Computed values

AlY3C [Pm-3m] / DFT (PBEsol) / unit cell volume 113.2 Å³ / number of atoms in the cell 5 / volume per atom 22.65 Å³
O9 Pb3 Sn1 Ti2 [Cm] / DFT (LDA) / unit cell volume 372.3 Å³ / number of formula units Z 2
Co3 Ni1 Pd3 [I4mm] / MACE-MPA-0 (machine-learned potential) / cell volume V 181.9 Å³ / number of atoms in the cell 14
Ga5 In1 Sb6 [P-4m2] / DFT (PBEsol) / unit cell volume 354.4 Å³ / number of formula units Z 1
Cr3 O6 W1 [R3] / hybrid DFT (HSE06) / unit cell volume (hexagonal axes) 302.1 Å³ / number of atoms in the cell 30
Al1 Au1 B2 V4 [Amm2] / DFT (r2SCAN) / unit-cell volume 202.3 Å³ / number of formula units Z 2 / volume per atom 12.64 Å³
Co6 Fe2 Lu3 Ni1 [R-3m] / DFT (PBEsol) / unit cell volume (hexagonal axes) 487.1 Å³ / number of atoms in the cell 36
Cs2 Li1 Na1 S2 [P-4m2] / DFT (r2SCAN) / cell volume 170.2 Å³ / number of formula units Z 1 / volume per atom 28.37 Å³
C2 Mn6 Sn1 Zn1 [P4/mmm] / DFT (PBEsol) / volume of the unit cell (10 atoms) 111.3 Å³
Al2 Bi1 La1 O6 [Pmc2<sub>1</sub>] / hybrid DFT (HSE06) / volume of the conventional unit cell 218.8 Å³ / number of formula units Z 2
RbK2TlBr4 [P2/m] / MACE-MPA-0 (machine-learned potential) / conventional cell volume 313.3 Å³ / number of atoms in the cell 8
YNbO<sub>4</sub> (yttrium niobate) [P2<sub>1</sub>] / MACE-MPA-0 (machine-learned potential) / unit cell volume 150.4 Å³ / number of formula units Z 2 / volume per atom 12.53 Å³
AuAlH4 [Cmmm] / rev-vdW-DF2 / unit cell volume 132.6 Å³ / number of atoms in the cell 12
Ba3 In2 O4 Y1 [P4/nmm] / DFT (r2SCAN) / unit cell volume (20 atoms) 453.6 Å³
Hf1 Li3 Pu2 Se6 [C2/m] / DFT (r2SCAN) / volume of the unit cell (Z = 2) 559.2 Å³
Al2 Co4 Cr1 Fe1 [R-3m] / hybrid DFT (HSE06) / cell volume (hexagonal axes, 24 atoms) 284.6 Å³